{"compound": "KTl2NpF8", "space_group": "I-4m2", "method": "r²SCAN", "effective density of valence states at 300 K [per cm³]": 1.8e+20, "distance to the next valence band of its spin [eV]": 0.22, "distance to the valence top of the other spin [eV]": 0.51}
{"compound": "Hf4Co2Al5", "space_group": "P2/m", "method": "r²SCAN", "mean Bader charge (Hf) [e]": 1.23, "mean Bader charge (Co) [e]": -1.83, "mean Bader charge (Al) [e]": -0.25}
{"compound": "Sr2FeO3", "space_group": "Immm", "method": "r2SCAN+U", "mean electron effective mass [m_e]": 0.62}
{"compound": "ScGa2", "space_group": "P6/mmm", "method": "r²SCAN", "calculated band gap [eV]": 0.00}